Computed values

| Formula | Space group | Case | Method | Magnetic moment [μB per atom] |
|---|---|---|---|---|
| CoIrAl | F-43m | spins parallel | LDA | 0.68 |